{"formula": "monoclinic SrPt4As6", "sg": "C2/c", "xc": "HSE06+SOC", "undoped Seebeck coefficient (best conducting, 300 K) [μV/K]": -558, "undoped Seebeck coefficient (best conducting, 600 K) [μV/K]": -312, "undoped Seebeck coefficient (best conducting, 900 K) [μV/K]": -236, "undoped Seebeck coefficient (second, 300 K) [μV/K]": 44, "undoped Seebeck coefficient (second, 600 K) [μV/K]": 48, "undoped Seebeck coefficient (second, 900 K) [μV/K]": 26}
{"formula": "rhombohedral Bi6GeTe10", "sg": "R-3m", "xc": "r2SCAN+SOC", "remark": "The undoped crystal's own electrons and holes change the coefficient by 10 μV/K or more up to 10¹⁹ per cm³ at 300 K, up to 10²⁰ at 600 K and up to 10²⁰ at 900 K, and the second set's often at heavier doping and lower temperature too. Those values, of which some even have their sign reversed, hang on the gap, and on giving electrons and holes the same relaxation time. r2SCAN usually makes a gap too narrow. HSE06 gives these bands a gap of 0.02 eV", "undoped Seebeck coefficient (900 K) [μV/K]": -20}
{"formula": "rhombohedral Bi2MgTe4", "sg": "R-3m", "xc": "r2SCAN+SOC", "remark": "The undoped crystal's own electrons and holes change the coefficient by 10 μV/K or more up to 10¹⁸ per cm³ at 300 K, up to 10¹⁹ at 600 K and up to 10²⁰ at 900 K, and the second set's often at heavier doping and lower temperature too. Those values, of which some even have their sign reversed, hang on the gap, and on giving electrons and holes the same relaxation time. r2SCAN usually makes a gap too narrow. HSE06 gives these bands a gap of 0.16 eV", "undoped Seebeck coefficient (300 K) [μV/K]": -100, "undoped Seebeck coefficient (600 K) [μV/K]": -83, "undoped Seebeck coefficient (900 K) [μV/K]": -67}
{"formula": "cubic ordered In0.125Ga0.875Sb", "sg": "F-43m", "xc": "HSE06+SOC", "undoped Seebeck coefficient (300 K) [μV/K]": -527, "undoped Seebeck coefficient (600 K) [μV/K]": -248, "undoped Seebeck coefficient (900 K) [μV/K]": -177}
{"formula": "rhombohedral InNbO3", "sg": "R-3", "xc": "HSE06+SOC", "undoped Seebeck coefficient (900 K) [μV/K]": 451}
{"formula": "monoclinic Cu3AsSeS3", "sg": "Cm", "xc": "HSE06+SOC", "undoped Seebeck coefficient (best conducting, 300 K) [μV/K]": 274, "undoped Seebeck coefficient (best conducting, 600 K) [μV/K]": 108, "undoped Seebeck coefficient (best conducting, 900 K) [μV/K]": 73, "undoped Seebeck coefficient (second, 300 K) [μV/K]": -321, "undoped Seebeck coefficient (second, 600 K) [μV/K]": -183, "undoped Seebeck coefficient (second, 900 K) [μV/K]": -100}
{"formula": "LiSrBi", "sg": "Pnma", "xc": "r2SCAN+SOC", "remark": "The undoped crystal's own electrons and holes change the coefficient by 10 μV/K or more up to 10¹⁸ per cm³ at 600 K and up to 10¹⁹ at 900 K, and the second set's often at heavier doping and lower temperature too. Those values hang on the gap, and on giving electrons and holes the same relaxation time. r2SCAN usually makes a gap too narrow", "undoped Seebeck coefficient (300 K) [μV/K]": 238, "undoped Seebeck coefficient (600 K) [μV/K]": 86, "undoped Seebeck coefficient (900 K) [μV/K]": 47}
{"formula": "hexagonal ErCuPb", "sg": "P6_3mc", "xc": "HSE06 hybrid DFT", "undoped Seebeck coefficient (a, 300 K) [μV/K]": -10, "undoped Seebeck coefficient (a, 600 K) [μV/K]": -20, "undoped Seebeck coefficient (a, 900 K) [μV/K]": -27, "undoped Seebeck coefficient (c, 300 K) [μV/K]": -9, "undoped Seebeck coefficient (c, 600 K) [μV/K]": -18, "undoped Seebeck coefficient (c, 900 K) [μV/K]": -24}